DFT results

With r²SCAN, we obtain for an I dopant on a Te site (site 4 of 6) in Bi2 Ge3 Te6 in Cm, monoclinic (1 in every 18 substituted) (remark: doubtful: it includes the strain energy of another functional's geometry) a ΔE_sub of 0.34 eV.

With BLYP, we obtain for a Rh dopant on a Mg site (4-fold site) in Mg3 Nb6 O11 in P3̄m1, trigonal (1 in every 6 substituted) (remark: doubtful: it includes the strain energy of another functional's geometry) a ΔE_sub of 6.14 eV.

Calculations on Zn substituting for Na in NaYP2O7 in P21 (1 in 4) with HSE06 yield a ΔE_sub of 3.90 eV.

Calculations on P substituting for Se (site 1 of 5) in Nb2Mo2S3Se5 in Cm (1 in 15) with rVV10 yield a ΔE_sub of 1.19 eV.